orthorhombic Ba2AgSi3 in Fddd was studied in r²SCAN, where its energy above hull (E_hull) equals 0.0 meV atom⁻¹, its E_coh equals 4.01 eV per atom and its mass density equals 4.85 g/cm3.
Li-site Mo (Mo(Li)) in ferroelectric lithium metatantalate in R3c was studied in r2SCAN with HSE06 band edges (remark: further charges may be stable), where its zero-phonon line energy E_ZPL for capture of a hole by the defect with charge +3 equals 2.80 eV, its dFC (hole capture, initial charge state +3) equals 1.10 eV, its mean phonon energy of the q → q + 1 hole-capture transition with q = +3 equals 70 meV, its lower-bound estimate of the Huang–Rhys parameter S for hole trapping in charge state +3 equals 15.7, its classical barrier for nonradiative hole capture in charge state +3 equals 0.66 eV and its emission peak energy for radiative hole capture in charge state +3 equals 1.70 eV.
Within Meep, on r2SCAN+rVV10, hexagonal AgNbS2 in P6_3/mmc is found to have an ER of the wire-grid polarizer (WGP) at 365 nm of 26.1 dB and an optical transmission through the wire-grid polarizer (WGP) at 365 nm of 67 %.
An Au interstitial (Au(i)) in melt-quenched amorphous Si42.86N57.14 (site-averaged) was studied in HSE (remark: this method failed its lab check in oxides; a learned potential made the glass), where its effective correlation energy U for charge state +1 equals 2.43 eV and its effective correlation energy U for charge state 0 equals -0.49 eV.
Within r2SCAN + SOC, hole transport in orthorhombic K2NaAlP2 in Ibam is found to have a Seebeck coefficient at room temperature and a carrier concentration of 1e+18 cm⁻³ of 642 uV/K, a Seebeck coefficient at room temperature and a carrier concentration of 1e+19 cm⁻³ of 444 uV/K, a Seebeck coefficient at room temperature and a carrier concentration of 1e+20 cm⁻³ of 245 uV/K and a Seebeck coefficient at room temperature and a carrier concentration of 1e+21 cm⁻³ of 67 uV/K.
Ca2Ru5Ga9 in I4/mmm was studied in r²SCAN, where its stiffness matrix element C11 equals 218 GPa, its stiffness matrix element C12 equals 106 GPa, its stiffness matrix element C13 equals 89.1 GPa, its stiffness matrix element C33 equals 222 GPa, its stiffness matrix element C44 equals 82.0 GPa and its stiffness matrix element C66 equals 100 GPa.
Within r²SCAN, La2Ir3Ga in R-3m is found to have a product of resistivity and electron mean free path along the least favourable axis of 21.5 ×10⁻¹⁶ Ω m².
monoclinic PtPd3Ag2 in P2_1/m was studied in HSE, where its electronic density of states near the Fermi level (within about 0.4 eV) equals 0.630 states/eV per atom.
Within HSE06 + SOC, In0.375Ga0.625Sb/In0.125Al0.875Sb on In0.125Al0.875Sb(001) is found to have a conduction-band edge of In0.125Al0.875Sb above that of In0.375Ga0.625Sb of 0.766 eV, a valence-band edge of In0.375Ga0.625Sb above that of In0.125Al0.875Sb of 0.440 eV, a calculated band gap of In0.375Ga0.625Sb of 0.283 eV and a calculated band gap of In0.125Al0.875Sb of 1.49 eV.
tetragonal Ni4Al in I4/m was studied in r²SCAN, where its mass density equals 7.97 g/cm3, its energy relative to competing phases equals 49 meV atom⁻¹, its E_coh equals 4.72 eV per atom and its N(EF) equals 0.86 per eV per atom.
Ti-site Nb (Nb(Ti)) in monoclinic Ca2Ti3O8 in C2/m (site multiplicity 4, Wyckoff letter h, frac. coords 0 0.27 0.5) was studied in r2SCAN with HSE06 band edges (remark: further charges may be stable), where its PL FWHM (300 K, hole capture, initial charge 0) equals 0.65 eV.
monoclinic TlCuMnCl5 in C2/c was studied in r2SCAN+U+rVV10, where its VBM offset between the two spin channels equals 0.30 eV and its spin splitting between the conduction band edges equals 3.55 eV.
Within HSE, triclinic KMn5S8 in P-1 is found to have a calculated direct band gap of 1.11 eV.
Within r²SCAN, tetragonal Ti3Co2Ir in P4/mmm is found to have a net spin moment of 0.42 Bohr magnetons per atom.
Na2Ni3Mn2Sn2O10 in P-1 was studied in PBE0, where its maximum on-site magnetic moment equals 4.27 Bohr magnetons, its magnetic polarization J equals 0.00 T and its energy gain of the FM state over the most stable alternative spin configuration equals -40 meV per magnetic atom.
Within HSE, Ca3Si9B36C in R3m is found to have a calculated direct band gap of 2.66 eV and a calculated Eg (with SOC) of 2.42 eV.